amorphous aluminum silicon calcium oxide (Si/(Al+Si+Ca) = 0.18, Ca/(Al+Si+Ca) = 0.1) by r2SCAN+rVV10 (remark: a learned potential made the glass; this method failed its lab check; its conductivities tend to be low) -> k_AF (T = 100 K) 0.511 W m-1 K-1, k_AF (T = 150 K) 0.779 W m-1 K-1, k_AF (T = 200 K) 0.979 W m-1 K-1, k_AF (T = 250 K) 1.13 W m-1 K-1, k_AF (T = 400 K) 1.37 W m-1 K-1, k_AF (T = 500 K) 1.45 W m-1 K-1
PdTiSe4 (P2/m) by r2SCAN+rVV10 -> shortest Pd–Se bond length 2.52 Å, shortest Ti–Se bond length 2.54 Å